{"compound": "Ba₄SnI₄", "space_group": "C2/m", "method": "r2SCAN+rVV10", "barium 5p occupation number per atom": 6.0, "barycentre of the filled part of the Ba 5p band referenced to the valence band edge E_v [eV]": -14.43, "tin 5s occupation number per atom": 1.7, "barycentre of the filled part of the Sn 5s band referenced to the valence band edge E_v [eV]": -5.99, "tin 5p occupation number per atom": 4.6, "barycentre of the filled part of the Sn 5p band referenced to the valence band edge E_v [eV]": -0.54}
{"compound": "CsK2PbCl5", "space_group": "Immm", "method": "r2SCAN+rVV10", "lead 6p occupation number per atom": 1.4, "chlorine 3p occupation number per atom": 5.7, "barycentre of the filled part of the Cl 3p band referenced to the valence band edge E_v [eV]": -2.18}
{"compound": "Rh₂PdGa₂", "space_group": "P4/mbm", "method": "r2SCAN", "gallium 4p occupation number per atom": 2.0, "centre of gravity of the occupied Ga 4p states with respect to the Fermi energy [eV]": -4.00}
{"compound": "CsK₂AlO₃", "space_group": "C2/m", "method": "r2SCAN", "oxygen 2p occupation number per atom": 5.3, "barycentre of the filled part of the O 2p band referenced to the valence band edge E_v [eV]": -1.27}
{"compound": "Hf₂Ni₂Cu₃", "space_group": "C2/m", "method": "r2SCAN", "hafnium 5d occupation number per atom": 3.2, "centre of gravity of the occupied Hf 5d states with respect to the Fermi energy [eV]": -2.70, "nickel 3d occupation number per atom": 8.9, "centre of gravity of the occupied Ni 3d states with respect to the Fermi energy [eV]": -2.27, "copper 3d occupation number per atom": 9.7, "centre of gravity of the occupied Cu 3d states with respect to the Fermi energy [eV]": -3.37}
{"compound": "Y5NiPb3", "space_group": "P63/mcm", "method": "r2SCAN", "yttrium 4d occupation number per atom": 2.0, "centre of gravity of the occupied Y 4d states with respect to the Fermi energy [eV]": -1.94, "nickel 3d occupation number per atom": 8.9, "centre of gravity of the occupied Ni 3d states with respect to the Fermi energy [eV]": -2.00, "lead 6s occupation number per atom": 1.5, "centre of gravity of the occupied Pb 6s states with respect to the Fermi energy [eV]": -8.92}
{"compound": "TlCuPu2Se4", "space_group": "Cmcm", "method": "r2SCAN+rVV10", "plutonium 5f occupation number per atom": 5.3, "barycentre of the filled part of the Pu 5f band referenced to the valence band edge E_v [eV]": -0.90, "selenium 4p occupation number per atom": 4.5, "barycentre of the filled part of the Se 4p band referenced to the valence band edge E_v [eV]": -3.06}
{"compound": "BaPd₂S₃", "space_group": "P4₁2₁2", "method": "r2SCAN", "barium 5p occupation number per atom": 6.0, "barycentre of the filled part of the Ba 5p band referenced to the valence band edge E_v [eV]": -12.91, "palladium 4d occupation number per atom": 8.9, "barycentre of the filled part of the Pd 4d band referenced to the valence band edge E_v [eV]": -2.69, "sulfur 3p occupation number per atom": 4.8, "barycentre of the filled part of the S 3p band referenced to the valence band edge E_v [eV]": -2.85}
{"compound": "LaScNi₂Ge₂", "space_group": "P-3m1", "method": "r2SCAN", "lanthanum 5d occupation number per atom": 2.1, "centre of gravity of the occupied La 5d states with respect to the Fermi energy [eV]": -2.21, "lanthanum 4f occupation number per atom": 0.2, "centre of gravity of the occupied La 4f states with respect to the Fermi energy [eV]": -1.47, "scandium 3d occupation number per atom": 1.9, "centre of gravity of the occupied Sc 3d states with respect to the Fermi energy [eV]": -2.35}
{"compound": "wolframite-type NaScW₂O₈", "method": "r2SCAN", "scandium 3d occupation number per atom": 1.1, "barycentre of the filled part of the Sc 3d band referenced to the valence band edge E_v [eV]": -2.64, "tungsten 5d occupation number per atom": 3.0, "barycentre of the filled part of the W 5d band referenced to the valence band edge E_v [eV]": -3.85, "oxygen 2p occupation number per atom": 4.9, "barycentre of the filled part of the O 2p band referenced to the valence band edge E_v [eV]": -2.13}
{"compound": "TaPd9Sn2", "space_group": "P4/mmm", "method": "r2SCAN", "tin 5p occupation number per atom": 2.5, "centre of gravity of the occupied Sn 5p states with respect to the Fermi energy [eV]": -4.53}
{"compound": "Rb₂PaNpO₆", "space_group": "P4/mmm", "method": "r2SCAN", "neptunium 6d occupation number per atom": 1.6, "barycentre of the filled part of the Np 6d band referenced to the valence band edge E_v [eV]": -4.36, "neptunium 5f occupation number per atom": 3.7, "barycentre of the filled part of the Np 5f band referenced to the valence band edge E_v [eV]": -1.78, "oxygen 2p occupation number per atom": 4.7, "barycentre of the filled part of the O 2p band referenced to the valence band edge E_v [eV]": -3.54}
{"compound": "Ag2Zn6Ga3", "space_group": "P-1", "method": "r2SCAN", "gallium 4p occupation number per atom": 2.9, "centre of gravity of the occupied Ga 4p states with respect to the Fermi energy [eV]": -3.91}
{"compound": "ordered Sn₀.₅Ge₀.₅P", "space_group": "Ima2", "method": "r2SCAN", "tin 5s occupation number per atom": 1.5, "centre of gravity of the occupied Sn 5s states with respect to the Fermi energy [eV]": -7.33, "tin 5p occupation number per atom": 2.1, "germanium 4s occupation number per atom": 1.6, "centre of gravity of the occupied Ge 4s states with respect to the Fermi energy [eV]": -8.26, "germanium 4p occupation number per atom": 2.3}
{"compound": "SrPt3Ga4", "space_group": "P4/mmm", "method": "r2SCAN", "platinum 5d occupation number per atom": 9.1, "centre of gravity of the occupied Pt 5d states with respect to the Fermi energy [eV]": -3.65, "gallium 4s occupation number per atom": 1.2, "centre of gravity of the occupied Ga 4s states with respect to the Fermi energy [eV]": -6.73, "gallium 4p occupation number per atom": 2.1, "centre of gravity of the occupied Ga 4p states with respect to the Fermi energy [eV]": -3.83}
{"compound": "Fr₂In₂(Te₄O₁₀)(TeO₃)₂", "space_group": "P-1", "method": "r2SCAN", "indium 5s occupation number per atom": 0.5, "barycentre of the filled part of the In 5s band referenced to the valence band edge E_v [eV]": -5.24, "indium 5p occupation number per atom": 0.8, "barycentre of the filled part of the In 5p band referenced to the valence band edge E_v [eV]": -3.71, "tellurium 5s occupation number per atom": 1.3, "barycentre of the filled part of the Te 5s band referenced to the valence band edge E_v [eV]": -7.99}
{"compound": "Ti₂Co₅GaB₂", "space_group": "P4/mbm", "method": "r2SCAN", "gallium 4p occupation number per atom": 2.6, "centre of gravity of the occupied Ga 4p states with respect to the Fermi energy [eV]": -4.03, "boron 2p occupation number per atom": 2.7, "centre of gravity of the occupied B 2p states with respect to the Fermi energy [eV]": -4.69}
{"compound": "Ba3BiAs", "space_group": "P21/c", "method": "r2SCAN+rVV10", "arsenic 4s occupation number per atom": 1.8, "barycentre of the filled part of the As 4s band referenced to the valence band edge E_v [eV]": -8.84, "arsenic 4p occupation number per atom": 5.0, "barycentre of the filled part of the As 4p band referenced to the valence band edge E_v [eV]": -0.89}
{"compound": "C₉H₈AgN₅O₃S₂", "space_group": "P2₁", "method": "r2SCAN+rVV10", "nitrogen 2p occupation number per atom": 3.1, "barycentre of the filled part of the N 2p band referenced to the valence band edge E_v [eV]": -4.86, "hydrogen 1s occupation number per atom": 0.6, "barycentre of the filled part of the H 1s band referenced to the valence band edge E_v [eV]": -6.23, "sulfur 3p occupation number per atom": 3.8, "barycentre of the filled part of the S 3p band referenced to the valence band edge E_v [eV]": -3.25}
{"compound": "RhIrZnGe", "space_group": "F-43m", "method": "r2SCAN", "germanium 4s occupation number per atom": 1.4, "centre of gravity of the occupied Ge 4s states with respect to the Fermi energy [eV]": -10.47, "germanium 4p occupation number per atom": 2.9, "centre of gravity of the occupied Ge 4p states with respect to the Fermi energy [eV]": -5.59}
{"compound": "C₁₁H₁₇FN₈O₃", "space_group": "P-1", "method": "r2SCAN+rVV10", "carbon 2p occupation number per atom": 2.3, "barycentre of the filled part of the C 2p band referenced to the valence band edge E_v [eV]": -6.11, "hydrogen 1s occupation number per atom": 0.6, "barycentre of the filled part of the H 1s band referenced to the valence band edge E_v [eV]": -6.77, "oxygen 2p occupation number per atom": 4.7, "barycentre of the filled part of the O 2p band referenced to the valence band edge E_v [eV]": -3.48}
{"compound": "Rb2VTe3", "space_group": "P-1", "method": "r2SCAN+rVV10", "tellurium 5p occupation number per atom": 4.7, "barycentre of the filled part of the Te 5p band referenced to the valence band edge E_v [eV]": -1.79}
{"compound": "La3Rh4Sb4", "space_group": "Immm", "method": "r2SCAN", "antimony 5s occupation number per atom": 1.5, "centre of gravity of the occupied Sb 5s states with respect to the Fermi energy [eV]": -10.06, "antimony 5p occupation number per atom": 3.4, "centre of gravity of the occupied Sb 5p states with respect to the Fermi energy [eV]": -3.50}
{"compound": "Mn₂NbV₃(PO₄)₆", "space_group": "P1", "method": "r2SCAN+U", "phosphorus 3p occupation number per atom": 1.0, "barycentre of the filled part of the P 3p band referenced to the valence band edge E_v [eV]": -6.89, "oxygen 2p occupation number per atom": 5.0, "barycentre of the filled part of the O 2p band referenced to the valence band edge E_v [eV]": -4.72}